Calculated properties

According to r2SCAN+rVV10, Zn4BaS5 (#198) has a volume per atom of 21.8 Å³/atom.
According to r²SCAN, YPS (#227) (ε_[110] = +0.5%, uniaxial) (remark: doubtful) has an average electron effective mass of 1.32 mₑ.
At the r²SCAN level, GaSrSi (#187) shows a width of the hyperbolic region of 0.15 eV and an average interband ε₂ between 800 and 2500 nm of 8.3.
According to r²SCAN, SrCaAg2 (Pmma) has a reflectivity at 450 nm of 63 %, a reflectivity at 550 nm of 64 %, a reflectivity at 633 nm of 66 % and a reflectivity at 650 nm of 66 %.